First-principles data

monoclinic Sn2 Te5 in C2/m, no. 12 | r²SCAN+rVV10 | B/G ratio 1.82 | longitudinal elastic wave velocity (v_l) 2.45 km/s | shear wave velocity 1.38 km/s | v_m 1.53 km/s | θ_D 140 K | amorphous limit of the lattice thermal conductivity 0.27 W m⁻¹ K⁻¹
wurtzite gallium nitride, Sn dopant on a Ga site adjacent to an interstitial H atom | r2SCAN | metastable (+1/+2) charge transition level above the VBM 1.94 eV | metastable (0/+1) charge transition level above the VBM 1.04 eV
triclinic C₃₂H₂₆Mn₂N₄O₁₀ in P1̄, no. 2 | r²SCAN+rVV10 | distance to the convex hull 163 meV/atom | cohesive energy per atom 5.26 eV per atom | density ρ 1.77 g/cc
tetragonal Co2 Hf2 In1 in P4/mbm, no. 127 | r2SCAN | unsigned on-site spin magnetic moment (Co, w/ SOC) 1.34 μ_B
orthorhombic Ca1 O4 Ta2 in Cmm2, no. 35 | HSE06 | volume 12.5 Å³/atom
triclinic Bi1 Eu1 O6 Ra1 Sr1 in P1̄, no. 2 | r2SCAN | calculated direct band gap 0.60 eV | calculated fundamental gap including spin–orbit effects 0.45 eV
(010)-oriented orthorhombic As1 Sc1 Te1 surface in Pnma, no. 62, 5.8-Å-thick slab | r2SCAN | average nearest-neighbor distance ⟨d_NN⟩ 2.756 angstrom | slab thickness between the outermost nuclei 4.166 angstrom | minimum atomic pair distance r_min 2.579 angstrom
monoclinic Cl6 Tl1 U1 in C2/m, no. 12 | r²SCAN+rVV10 | mean net atomic charge of Tl from Bader analysis 0.84 e | mean net atomic charge of U from Bader analysis 2.50 e | mean net atomic charge of Cl from Bader analysis -0.56 e